DFT results

With HSE06 hybrid DFT, we obtain for Fe replacing Mg (FeMg) in beta-magnesium molybdate (Wyckoff site 4i, x = 0.2, y = 0, z = 0.36) a (+1/0) CTL above the VBM of 2.72 eV and a (+1/0) CTL below the CBM of 2.48 eV. With r2SCAN+rVV10 with HSE06 band edges, we obtain for the Sr self-interstitial (Sr_i) in Bi2Mg2Sr (P-3m1) (remark: further charges may be stable) a (+2/+1) CTL above the VBM of 1.11 eV, a (+2/+1) CTL below the CBM of 0.02 eV, a (+1/0) CTL above the VBM of 1.12 eV and a (+1/0) CTL below the CBM of 0.00 eV. With r2SCAN with HSE06 band edges, we obtain for a N vacancy (VN) in AlN (aluminum nitride) (Fm-3m) a (+3/+2) CTL above the VBM of 0.74 eV, a (+3/+2) CTL below the CBM of 5.32 eV, a (+2/+1) CTL above the VBM of 1.32 eV, a (+2/+1) CTL below the CBM of 4.73 eV, a (+1/0) CTL above the VBM of 4.80 eV and a (+1/0) CTL below the CBM of 1.25 eV. With HSE06 hybrid DFT, we obtain for a K vacancy (VK) in trigonal potassium fluorogermanate (remark: further charges may be stable) a (0/-1) CTL above the VBM of 0.63 eV and a (0/-1) CTL below the CBM of 8.12 eV.